DFT results

At the AMSET without the carriers' screening of phonons (r2SCAN's bands fitted to HSE06's, with spin-orbit coupling) level, monoclinic SeTe₂Zn₃ [Cc, monoclinic] shows an AMSET thermopower at n = 10¹⁹ cm⁻³ and T = 900 K of -189 μV/K, an electron POP scattering rate at 900 K (undoped crystal) of 77.1 per ps and a polar optical phonon (POP) fraction of intrinsic electron scattering at 900 K of 93 %. At the AMSET without the carriers' screening of phonons (r2SCAN's bands fitted to HSE06's, with spin-orbit coupling) level, As2Te2S [R-3m] shows an AMSET thermopower at n = 10¹⁹ cm⁻³ and T = 900 K of -330 μV/K, an electron POP scattering rate at 900 K (undoped crystal) of 101.8 per ps and a polar optical phonon (POP) fraction of intrinsic electron scattering at 900 K of 86 %. According to AMSET without the carriers' screening of phonons (r2SCAN's bands fitted to HSE06's, with spin-orbit coupling), trigonal GeInTe₃ [P3̄1m, trigonal] has an AMSET thermopower at n = 10¹⁹ cm⁻³ and T = 900 K of -431 μV/K, an electron POP scattering rate at 900 K (undoped crystal) of 128.0 per ps and a polar optical phonon (POP) fraction of intrinsic electron scattering at 900 K of 90 %.